Calculated properties

Task: estimate the r²SCAN result for RuTi₃ (Immm, no. 71).
Answer: N(EF) 1.02 per eV per atom

Task: estimate the r2SCAN+rVV10 result for BiLa₄NS₂ (Cmcm, no. 63).
Answer: N(EF) 0.45 per eV per atom